Calculated properties

According to PBEsol, Ge2 Ni1 Pt1 Sc1 (I4̄m2) has a volume of the conventional unit cell (10 atoms) of 159.2 Å³.

According to r2SCAN+rVV10, spinel ZnCr₂Se₄ has a unit cell volume (56 atoms) of 1155 Å³ and a volume per atom of 20.62 Å³.

At the LDA level, Cs2 H9 Mg3 Rb1 (R3̄m) shows a cell volume (hexagonal axes, Z = 3) of 669.1 Å³ and a volume per atom of 14.87 Å³.

At the PBEsol level, Co5 Ga2 Mn1 (I4/mmm) shows a unit cell volume (16 atoms) of 179.6 Å³.

According to r2SCAN, In1 Ni3 Pb1 S2 (R3̄m) has a conventional cell volume (hexagonal axes, Z = 3) of 359.5 Å³.

At the MACE-MPA-0 (machine-learned potential) level, Al2 Ba1 Hf1 O6 (I4̄2m) shows a cell volume V of 222.3 Å³, a number of formula units Z of 2 and a volume per atom of 11.11 Å³.

According to r2SCAN, Ag8 As4 Ba1 (I4/m) has a cell volume V of 552.5 Å³ and a number of atoms in the cell of 26.

At the r2SCAN+rVV10 level, Au3 Bi4 La3 (I4̄3d) shows a cell volume (40 atoms) of 1104 Å³.

At the PET-OMat-S (machine-learned potential) level, Au2 In6 Pd3 Pt1 (Immm) shows a unit cell volume (Z = 2) of 455.6 Å³.

According to PBEsol, Ge1 O8 Si1 Sn2 (Cmm2) has a cell volume (24 atoms) of 248.1 Å³ and a volume per atom of 10.34 Å³.

At the PET-OMAD-S+D3(BJ) (machine-learned potential) level, In1 P1 S1 Te3 (P1) shows a cell volume (Z = 1) of 168.6 Å³.

At the r2SCAN+rVV10 level, lead(II) bromide (PbBr₂) (R3̄m) shows a unit cell volume (hexagonal axes) of 316.5 Å³ and a number of atoms in the cell of 9.

At the r2SCAN level, Al3 Ge2 Pt1 Y3 (P6̄2m) shows a unit cell volume (9 atoms) of 177.9 Å³.

At the r2SCAN level, Au1 Na3 O2 (Fmmm) shows a volume of the conventional unit cell of 860.2 Å³ and a number of atoms in the cell of 48.

According to PBEsol, B2 La1 Ru3 (P6/mmm) has a unit-cell volume of 79.77 Å³, a number of atoms in the cell of 6 and a volume per atom of 13.30 Å³.

At the PBEsol level, Co1 Sc5 Se5 (C2/m) shows a conventional cell volume (22 atoms) of 456.5 Å³ and a volume per atom of 20.75 Å³.